With r2SCAN+rVV10 and r2SCAN, we obtain for HgCdTe2 (I-42d) a largest shear thickness coupling k2 of 0.2 %, a largest clamped film e31f of 0.09 C/m² and a largest harvesting figure of 0.1 GPa.

Calculations on Zn2GeS4 (I-42m) with r2SCAN yield a largest shear thickness coupling k2 of 0.6 %, a largest clamped film e31f of 0.18 C/m² and a largest harvesting figure of 0.42 GPa.

With r2SCAN and HSE06, we obtain for Na3Eu(CO3)3 (Ama2) a largest shear thickness coupling k2 of 2.1 %, a largest clamped film e31f of 0.30 C/m² and a largest harvesting figure of 1.5 GPa.

Calculations on LaIrSbO6 (P312) with PBEsol+U yield a largest shear thickness coupling k2 of 1.4 %, a largest clamped film e31f of 0.50 C/m² and a largest harvesting figure of 1.7 GPa.

Calculations on CaSn3S4 (Pm) with r2SCAN+rVV10 and r2SCAN yield a largest shear thickness coupling k2 of 10.5 %, a largest clamped film e31f of 1.06 C/m² and a largest harvesting figure of 2.9 GPa.

With r2SCAN+rVV10 and r2SCAN, we obtain for ordered Ge0.5Si0.5As0.5P0.5 (P3m1) a largest shear thickness coupling k2 of 0.3 %, a largest clamped film e31f of 0.21 C/m² and a largest harvesting figure of 0.41 GPa.

Calculations on svyatoslavite (CaAl2Si2O8) with r2SCAN yield a largest shear thickness coupling k2 of 2.0 %, a largest clamped film e31f of 0.34 C/m² and a largest harvesting figure of 1.9 GPa.

Calculations on La3MnFeS7 (P6_3) with r2SCAN and HSE06 yield a largest shear thickness coupling k2 of 14.9 %, a largest clamped film e31f of 1.31 C/m² and a largest harvesting figure of 6.9 GPa.

With r2SCAN+U and HSE06, we obtain for SrCaCrNbO6 (Pc) a largest shear thickness coupling k2 of 0.4 %, a largest clamped film e31f of 0.45 C/m² and a largest harvesting figure of 1.0 GPa.

With r2SCAN, we obtain for InGa3N4 (P3m1) a largest shear thickness coupling k2 of 2.8 %, a largest clamped film e31f of 0.68 C/m² and a largest harvesting figure of 4.7 GPa.

With r2SCAN, we obtain for MgGeP2 (I-42d) a largest shear thickness coupling k2 of 0.5 %, a largest clamped film e31f of 0.19 C/m² and a largest harvesting figure of 0.4 GPa.